Simulation summary

compound & symmetry & theory & remark & result \\
\hline
Cd4ZnS2Se3 & Imm2 & PET-OMat-S (machine-learned potential) & - & cell volume (20 atoms) 539.6 Å³; volume per atom 26.98 Å³ \\
intermetallic Ir$_{2}$Cu & I4/mmm, no. 139 & r2SCAN meta-GGA & - & cell volume (Z = 2) 81.15 Å³ \\
intermetallic LiNbPt$_{2}$ & P4/mmm, no. 123 & SevenNet-0 (machine-learned potential) & - & cell volume (4 atoms) 61.66 Å³ \\
KWF5 & C2/c & r2SCAN+U & - & cell volume (28 atoms) 530.6 Å³ \\
Ga$_{8}$P$_{7}$As & R3, no. 146 & GFN1-xTB (tight binding) & - & cell volume (hexagonal axes) 1010 Å³; number of formula units Z 3 \\
ordered Zr$_{0.25}$Hf$_{0.75}$C & Cmmm, no. 65 & BLYP & - & cell volume (16 atoms) 209.8 Å³; volume per atom 13.11 Å³ \\
GaAlSb2 & R3m & GGA-PBEsol & - & cell volume (hexagonal axes, 12 atoms) 347.5 Å³ \\
silver bismuth copper selenide AgBi$_{2}$CuSe$_{4}$ & Imma, no. 74 & r2SCAN meta-GGA & - & cell volume (32 atoms) 757.1 Å³ \\
potassium sodium phosphide KNa$_{2}$P & Fm-3m, no. 225 & PET-OMat-S (machine-learned potential) & - & cell volume 384.1 Å³; number of atoms in the cell 16 \\
lanthanum zinc germanide La$_{2}$Zn$_{3}$Ge$_{6}$ & Cmcm, no. 63 & r2SCAN meta-GGA & - & cell volume 895.4 Å³; number of formula units Z 4; volume per atom 20.35 Å³ \\
magnesium copper oxide Mg$_{3}$CuO$_{4}$ & C2/m, no. 12 & MACE-MPA-0 (machine-learned potential) & - & cell volume 155.0 Å³; number of formula units Z 2 \\
lanthanum scandium bismuth antimonide La$_{3}$ScBiSb$_{3}$ & Amm2, no. 38 & r2SCAN meta-GGA & - & cell volume 532.2 Å³; number of atoms in the cell 16; volume per atom 33.26 Å³ \\
In$_{3}$Al$_{4}$P$_{4}$Sb$_{3}$ & R3m, no. 160 & r2SCAN meta-GGA & - & cell volume (hexagonal axes) 1100 Å³; number of formula units Z 3 \\
tetragonal strontium titanium trioxide & I4/mcm, no. 140 & GGA-PBEsol & - & cell volume 236.1 Å³; number of atoms in the cell 20 \\
copper cadmium indium selenide Cu$_{2}$CdIn$_{2}$Se$_{5}$ & Cm, no. 8 & r2SCAN meta-GGA & - & cell volume 508.0 Å³; number of formula units Z 2 \\
klockmannite cupric selenide & P6$_{3}$/mmc, no. 194 & PET-MAD-S 1.6 (machine-learned potential) & - & cell volume 239.2 Å³; number of atoms in the cell 12 \\
niobium iron arsenide NbFeAs & P-62m, no. 189 & GGA-PBEsol & not the ground state & cell volume 123.5 Å³; number of formula units Z 3; volume per atom 13.72 Å³ \\
lithium beryllium aluminum sulfide LiBe$_{2}$AlS$_{4}$ & Pc, no. 7 & GGA-PBE & - & cell volume 271.5 Å³; number of atoms in the cell 16; volume per atom 16.97 Å³ \\
gallium aluminum phosphide GaAl$_{2}$P$_{3}$ & C222, no. 21 & r2SCAN meta-GGA & - & cell volume (24 atoms) 490.0 Å³ \\
intermetallic Au$_{4}$CuGa & Cmmm, no. 65 & r2SCAN meta-GGA & - & cell volume 193.7 Å³; number of formula units Z 2 \\
ZnAl$_{2}$SiAs$_{4}$ & I-42m, no. 121 & DFT-LDA & - & cell volume 345.4 Å³; number of atoms in the cell 16 \\
intermetallic ScZrTiOs$_{3}$ & I4/mmm, no. 139 & r2SCAN meta-GGA & - & cell volume 387.6 Å³; number of formula units Z 4 \\
VS2 & P63/mmc & HSE06+D3(BJ) & - & cell volume 195.2 Å³; number of formula units Z 4 \\
intermetallic Th$_{2}$Ir$_{3}$Al & R-3m, no. 166 & r2SCAN meta-GGA & - & cell volume (hexagonal axes, Z = 3) 341.5 Å³ \\
Ge$_{2}$BiSb$_{3}$S$_{8}$ & Cm, no. 8 & DFT-LDA & doubtful: it relaxed to a cell whose proportions differ from the given one's by over 8% & cell volume 596.3 Å³; number of formula units Z 2 \\
intermetallic CuAuLi$_{8}$ & I4$_{1}$/a, no. 88 & GGA-PBEsol & - & cell volume (Z = 4) 623.0 Å³ \\
germanium & Ia-3, no. 206 & DFT-LDA & - & cell volume 332.9 Å³; number of atoms in the cell 16 \\
K$_{3}$SbCl$_{6}$ & Fm-3m, no. 225 & r2SCAN meta-GGA & - & cell volume 1370 Å³; number of formula units Z 4 \\
fcc platinum & - & WC & - & cell volume 60.80 Å³; number of atoms in the cell 4 \\
Eu$_{4}$CdSTe$_{4}$ & R3m, no. 160 & GGA-PBEsol & - & cell volume (hexagonal axes) 890.8 Å³; number of atoms in the cell 30; volume per atom 29.69 Å³ \\
barium scandium telluride BaSc$_{4}$Te$_{6}$ & P2/m, no. 10 & r2SCAN meta-GGA & - & cell volume (11 atoms) 351.7 Å³; volume per atom 31.97 Å³ \\
intermetallic BaMgPt$_{2}$In & I-4m2, no. 119 & GGA-PBEsol & - & cell volume 228.3 Å³; number of atoms in the cell 10; volume per atom 22.83 Å³ \\